TiCoGe (P-62m) | r2SCAN | energy above hull 61 meV/atom | cohesive energy 4.94 eV/atom | states at Fermi level 0.33 per eV per atom | unenhanced Sommerfeld coefficient 2.31 mJ/(mol K²) | density 7.36 g/cm³